{"formula": "NiPt2Co", "sg": "Cmmm", "xc": "EAM (force field)", "remark": "not the ground state", "volume of the unit cell [Å³]": 102.0, "number of formula units Z": 2}
{"formula": "ReMo2TiS8", "sg": "P-6m2", "xc": "rev-vdW-DF2", "volume of the unit cell (12 atoms) [Å³]": 216.6}
{"formula": "Zn3Hg2CdSe6", "sg": "Cm", "xc": "SevenNet-l3i5+D3(BJ) (machine-learned potential)", "volume of the unit cell (Z = 2) [Å³]": 622.0}
{"formula": "BiSrBaF", "sg": "P4/nmm", "xc": "PET-MAD-S 1.6 (machine-learned potential)", "volume of the unit cell [Å³]": 262.5, "number of formula units Z": 2, "volume per atom [Å³]": 32.82}
{"formula": "Re2Ta2CrO15", "sg": "C2", "xc": "r2SCAN+rVV10", "volume of the unit cell [Å³]": 1128, "number of atoms in the cell": 80}
{"formula": "Sc2ZrN2", "sg": "Immm", "xc": "r2SCAN", "volume of the unit cell (10 atoms) [Å³]": 141.9}
{"formula": "RuYLa2O6", "sg": "P21/c", "xc": "r2SCAN", "volume of the unit cell [Å³]": 276.6, "number of formula units Z": 2}
{"formula": "cubic Laves phase LaAl2", "sg": "Fd-3m", "xc": "SevenNet-0 (machine-learned potential)", "volume of the unit cell (24 atoms) [Å³]": 540.1}
{"formula": "TiCo2Bi", "sg": "Fm-3m", "xc": "PET-OMat-S (machine-learned potential)", "volume of the unit cell (16 atoms) [Å³]": 241.3, "volume per atom [Å³]": 15.08}
{"formula": "Ga3Cu2AgO6", "sg": "P63/mmc", "xc": "HSE06", "volume of the unit cell [Å³]": 271.9, "number of formula units Z": 2}
{"formula": "silicon carbide", "sg": "I212121", "xc": "GFN1-xTB (tight binding)", "volume of the unit cell (16 atoms) [Å³]": 185.0, "volume per atom [Å³]": 11.56}
{"formula": "ZnO", "sg": "F-43m", "xc": "PBEsol", "volume of the unit cell [Å³]": 94.73, "number of atoms in the cell": 8}
{"formula": "Nb8CoCa7F48", "sg": "P-1", "xc": "r2SCAN", "volume of the unit cell (Z = 1) [Å³]": 1103}
{"formula": "Al6Ga4TiHf", "sg": "I-42m", "xc": "r2SCAN", "volume of the unit cell (24 atoms) [Å³]": 413.7}
{"formula": "GaAu2BaGe", "sg": "I-4m2", "xc": "SevenNet-0 (machine-learned potential)", "volume of the unit cell [Å³]": 240.5, "number of formula units Z": 2}
{"formula": "hexagonal cadmium selenide", "xc": "Stillinger-Weber (force field)", "volume of the unit cell (4 atoms) [Å³]": 110.7}